Simulation summary

Formula; Space group; Functional; Result
Ca6MgZn2; Immm; r²SCAN; "E_above_hull 9 meV/atom; cohesive energy per atom 2.03 eV atom⁻¹; density of states at the Fermi energy 0.97 per eV per atom; bare linear specific-heat coefficient γ_b 20.52 mJ/(mol K²); crystal density 2.22 g/cm^3"
Sc4CoAs; Pnma; r²SCAN; "E_above_hull 30 meV/atom; cohesive energy per atom 4.57 eV atom⁻¹; density of states at the Fermi energy 0.45 per eV per atom; bare linear specific-heat coefficient γ_b 6.36 mJ/(mol K²); crystal density 4.47 g/cm^3"
PbCu2MnCl8; P-1; r2SCAN+U+rVV10; "E_above_hull 105 meV/atom; density of states at the Fermi energy 0.31 per eV per atom; bare linear specific-heat coefficient γ_b 8.8 mJ/(mol K²); crystal density 3.89 g/cm^3; formation energy per atom including spin-orbit coupling -0.990 eV atom⁻¹"
BaIrO2; Cmcm; r²SCAN; "E_above_hull 112 meV/atom; cohesive energy per atom 5.47 eV atom⁻¹; density of states at the Fermi energy 0.23 per eV per atom; bare linear specific-heat coefficient γ_b 2.16 mJ/(mol K²); crystal density 8.69 g/cm^3; formation energy per atom including spin-orbit coupling -1.759 eV atom⁻¹"
Nb4GaC2As; P-6m2; r²SCAN; "E_above_hull 18 meV/atom; cohesive energy per atom 6.50 eV atom⁻¹; density of states at the Fermi energy 0.33 per eV per atom; bare linear specific-heat coefficient γ_b 6.24 mJ/(mol K²); crystal density 7.77 g/cm^3"
La5As4S; Immm; r2SCAN+rVV10; "E_above_hull 4 meV/atom; cohesive energy per atom 5.63 eV atom⁻¹; density of states at the Fermi energy 0.24 per eV per atom; bare linear specific-heat coefficient γ_b 5.6 mJ/(mol K²); crystal density 5.96 g/cm^3"
ZrPdZn; P-62m; r²SCAN; "E_above_hull 0.0 meV/atom; cohesive energy per atom 4.35 eV atom⁻¹; density of states at the Fermi energy 0.60 per eV per atom; bare linear specific-heat coefficient γ_b 4.29 mJ/(mol K²); crystal density 8.45 g/cm^3"
Ag4ZnAl3; I4/mmm; r²SCAN; "E_above_hull 57 meV/atom; cohesive energy per atom 2.96 eV atom⁻¹; density of states at the Fermi energy 0.29 per eV per atom; bare linear specific-heat coefficient γ_b 5.44 mJ/(mol K²); crystal density 7.43 g/cm^3"
Tl3MnSb2Te6; C2/m; r2SCAN+rVV10; "E_above_hull 10 meV/atom; cohesive energy per atom 2.89 eV atom⁻¹; density of states at the Fermi energy 0.33 per eV per atom; bare linear specific-heat coefficient γ_b 9.4 mJ/(mol K²); crystal density 7.39 g/cm^3; formation energy per atom including spin-orbit coupling -0.269 eV atom⁻¹"
BaRhIrGa2; I-4m2; r²SCAN; "E_above_hull 48 meV/atom; cohesive energy per atom 4.71 eV atom⁻¹; density of states at the Fermi energy 0.24 per eV per atom; bare linear specific-heat coefficient γ_b 2.80 mJ/(mol K²); crystal density 9.19 g/cm^3; formation energy per atom including spin-orbit coupling -0.639 eV atom⁻¹"
Rh2PtZn; I-4m2; r²SCAN; "E_above_hull 50 meV/atom; cohesive energy per atom 4.77 eV atom⁻¹; density of states at the Fermi energy 0.79 per eV per atom; bare linear specific-heat coefficient γ_b 7.40 mJ/(mol K²); crystal density 13.83 g/cm^3; formation energy per atom including spin-orbit coupling -0.261 eV atom⁻¹"
Ca3Ag11; Immm; r²SCAN; "E_above_hull 40 meV/atom; cohesive energy per atom 2.87 eV atom⁻¹; density of states at the Fermi energy 0.32 per eV per atom; bare linear specific-heat coefficient γ_b 10.6 mJ/(mol K²); crystal density 7.26 g/cm^3"
Ti6AuC4; Cmcm; r²SCAN; "E_above_hull 22 meV/atom; cohesive energy per atom 6.50 eV atom⁻¹; density of states at the Fermi energy 0.36 per eV per atom; bare linear specific-heat coefficient γ_b 9.3 mJ/(mol K²); crystal density 6.60 g/cm^3; formation energy per atom including spin-orbit coupling -0.879 eV atom⁻¹"
Y3FePd12; P4/mmm; r²SCAN; "E_above_hull 19 meV/atom; cohesive energy per atom 4.82 eV atom⁻¹; density of states at the Fermi energy 0.49 per eV per atom; bare linear specific-heat coefficient γ_b 18.4 mJ/(mol K²); crystal density 10.07 g/cm^3"
EuMnOTe2; C2/m; r²SCAN; "E_above_hull 11 meV/atom; cohesive energy per atom 4.15 eV atom⁻¹; density of states at the Fermi energy 0.87 per eV per atom; bare linear specific-heat coefficient γ_b 10.30 mJ/(mol K²); crystal density 7.07 g/cm^3; formation energy per atom including spin-orbit coupling -1.602 eV atom⁻¹"
Ta4Nb4Mo3; C2/m; r²SCAN; "E_above_hull 52 meV/atom; cohesive energy per atom 6.83 eV atom⁻¹; density of states at the Fermi energy 0.99 per eV per atom; bare linear specific-heat coefficient γ_b 25.6 mJ/(mol K²); crystal density 12.09 g/cm^3; formation energy per atom including spin-orbit coupling -0.068 eV atom⁻¹"
YCo2ZnGe2; P-3m1; r²SCAN; "E_above_hull 61 meV/atom; cohesive energy per atom 4.21 eV atom⁻¹; density of states at the Fermi energy 0.51 per eV per atom; bare linear specific-heat coefficient γ_b 7.14 mJ/(mol K²); crystal density 7.44 g/cm^3"
NiHf2S4; C2/m; r²SCAN; "E_above_hull 106 meV/atom; cohesive energy per atom 5.61 eV atom⁻¹; density of states at the Fermi energy 0.20 per eV per atom; bare linear specific-heat coefficient γ_b 3.36 mJ/(mol K²); crystal density 7.16 g/cm^3; formation energy per atom including spin-orbit coupling -1.437 eV atom⁻¹"
YNiSi; Pnma; r²SCAN; "E_above_hull 9 meV/atom; cohesive energy per atom 5.31 eV atom⁻¹; density of states at the Fermi energy 0.55 per eV per atom; bare linear specific-heat coefficient γ_b 3.93 mJ/(mol K²); crystal density 5.73 g/cm^3"
CoNi2Sn4; C2/m; r²SCAN; "E_above_hull 47 meV/atom; cohesive energy per atom 3.94 eV atom⁻¹; density of states at the Fermi energy 0.50 per eV per atom; bare linear specific-heat coefficient γ_b 8.19 mJ/(mol K²); crystal density 8.76 g/cm^3; formation energy per atom including spin-orbit coupling -0.071 eV atom⁻¹"
RhSn3; Cmce; r²SCAN; "E_above_hull 37 meV/atom; cohesive energy per atom 4.07 eV atom⁻¹; density of states at the Fermi energy 0.29 per eV per atom; bare linear specific-heat coefficient γ_b 2.76 mJ/(mol K²); crystal density 8.71 g/cm^3; formation energy per atom including spin-orbit coupling -0.263 eV atom⁻¹"
Sc6Mg5Sb; Cmmm; r²SCAN; "E_above_hull 44 meV/atom; cohesive energy per atom 3.15 eV atom⁻¹; density of states at the Fermi energy 0.77 per eV per atom; bare linear specific-heat coefficient γ_b 21.7 mJ/(mol K²); crystal density 3.11 g/cm^3; formation energy per atom including spin-orbit coupling -0.208 eV atom⁻¹"
Sc4AlN3; P6_3/mmc; r²SCAN; "E_above_hull 38 meV/atom; cohesive energy per atom 5.99 eV atom⁻¹; density of states at the Fermi energy 0.25 per eV per atom; bare linear specific-heat coefficient γ_b 4.80 mJ/(mol K²); crystal density 3.76 g/cm^3"
Sr2Pd3; Cmce; r²SCAN; "E_above_hull 0.0 meV/atom; cohesive energy per atom 3.82 eV atom⁻¹; density of states at the Fermi energy 0.22 per eV per atom; bare linear specific-heat coefficient γ_b 2.60 mJ/(mol K²); crystal density 7.01 g/cm^3"